compound, symmetry, system, expt., method, result
LaCo2, #191, "(11-20) face, thickness t = 9.7 Å", -, PBEsol+DMFT, electronic specific heat coefficient C_el/T 40.83 mJ/(mol K²)
PdS2, #12, -, PdS2 (Pbca): standard entropy 80 J/(mol K) (298 K), r2SCAN+rVV10, phonon entropy at 50 K 9.3 J/(mol K); phonon entropy at 100 K 26.7 J/(mol K); phonon entropy at 200 K 59.7 J/(mol K); phonon entropy at 298 K 84.9 J/(mol K); phonon entropy at 600 K 133.8 J/(mol K); phonon entropy at 1000 K 171.3 J/(mol K)